At the optB86b-vdW level, AlBiO3 (Pnma, No. 62) shows a volume of the unit cell of 219.0 Å³, a number of atoms in the cell of 20 and a volume per atom of 10.95 Å³. At the r²SCAN+rVV10 level, KTaSe3 (P63mc) shows a volume of the unit cell (Z = 2) of 276.5 Å³ and a volume per atom of 27.65 Å³. According to PET-MAD-S 1.6 (machine-learned potential), Al2Rb2S3Se (Pm, No. 6) has a volume of the unit cell (8 atoms) of 262.5 Å³. According to r²SCAN+rVV10, Co3AsP (P4/nmm) has a volume of the unit cell (Z = 2) of 135.3 Å³. At the GGA-PBE level, Ca3Ni4Si4Ti3 (P-3m1, No. 164) shows a volume of the unit cell (14 atoms) of 279.0 Å³ and a volume per atom of 19.93 Å³. According to PET-OMat-S (machine-learned potential), Al4BAs3Bi2 (R3m) has a volume of the unit cell (hexagonal axes, Z = 3) of 757.3 Å³. According to r²SCAN, Mg2O6TiZr (C2/m, No. 12) has a volume of the unit cell of 219.5 Å³, a number of formula units Z of 2 and a volume per atom of 10.98 Å³. According to GGA-PBE, AlB2Ga3P6 (Cm, No. 8) has a volume of the unit cell of 419.7 Å³, a number of atoms in the cell of 24 and a volume per atom of 17.49 Å³.